r²SCAN run on Ni7Ge2Si (I4/mmm) finished: Ni-3d N(E_F) per eV per Ni atom = 0.42, Ge-4s N(E_F) per eV per Ge atom = 0.059, Ge-4p N(E_F) per eV per Ge atom = 0.30, Si-3p N(E_F) per eV per Si atom = 0.24
r²SCAN run on Hf4RuRh3 (I4/mmm) finished: Hf-5d N(E_F) per eV per Hf atom = 0.65, Ru-4d N(E_F) per eV per Ru atom = 0.39, Rh-4d N(E_F) per eV per Rh atom = 0.63
r²SCAN run on Ta2NiP (Amm2) finished: Ta-5d N(E_F) per eV per Ta atom = 0.51, Ni-3d N(E_F) per eV per Ni atom = 0.37, P-3p N(E_F) per eV per P atom = 0.058
r2SCAN+rVV10 run on Tm2YbSe4 (Pnma) finished: Tm-5d N(E_F) per eV per Tm atom = 0.009, Yb-5d N(E_F) per eV per Yb atom = 0.007, Yb-4f N(E_F) per eV per Yb atom = 2.37, Se-4p N(E_F) per eV per Se atom = 0.004
r²SCAN run on Sr3PdAg (P21/c) finished: Sr-4d N(E_F) per eV per Sr atom = 0.59, Pd-4d N(E_F) per eV per Pd atom = 0.088, Ag-4d N(E_F) per eV per Ag atom = 0.024
r²SCAN run on La2ScSnC (P4/mmm) finished: La-5d N(E_F) per eV per La atom = 0.78, La-4f N(E_F) per eV per La atom = 0.076, Sc-3d N(E_F) per eV per Sc atom = 1.07, Sn-5s N(E_F) per eV per Sn atom = 0.017, Sn-5p N(E_F) per eV per Sn atom = 0.087, C-2p N(E_F) per eV per C atom = 0.10
r²SCAN run on CuNb4S8 (P63/mmc) finished: Cu-3d N(E_F) per eV per Cu atom = 0.46, Nb-4d N(E_F) per eV per Nb atom = 1.10, S-3p N(E_F) per eV per S atom = 0.22
r²SCAN run on V2MoGe (P42/mmc) finished: V-3d N(E_F) per eV per V atom = 0.55, Mo-4d N(E_F) per eV per Mo atom = 0.27, Ge-4s N(E_F) per eV per Ge atom = 0.006, Ge-4p N(E_F) per eV per Ge atom = 0.067